* TlTiSnCl$_6$ (space group C2/c, No. 15): r2SCAN+U+rVV10 shifted to the HSE06 gap refractive index at 589 nm (at 14° from c) 1.99, refractive index at 589 nm (along b) 2.01, refractive index at 589 nm (at 11° from a) 2.20